TaFeSi (Ama2, no. 40) was studied in r2SCAN, where its spin polarisation of a current along its best direction equals 8 %, its largest altermagnetic splitting equals 0.43 eV, its mean altermagnetic splitting equals 0.071 eV and its lead of the best altermagnetic order over the best other equals 10.3 meV per magnetic atom.
MnCrF5 (C2/c, no. 15) was studied in r2SCAN+U (remark: not an altermagnet), where its spin polarisation of a current along its best direction equals 0.00 %, its largest altermagnetic splitting equals 0.00 eV and its mean altermagnetic splitting equals 0.000 eV.